monoclinic intermetallic BaSr5Ag [P21/m, No. 11] by r²SCAN → energy above hull (E_hull) 56 meV per atom, cohesive energy (E_coh) 2.02 eV atom⁻¹, total density of states (TDOS) at EF 0.90 per eV per atom, bare linear specific-heat coefficient γb 14.77 mJ/(mol K²), density ρ 3.17 g/cc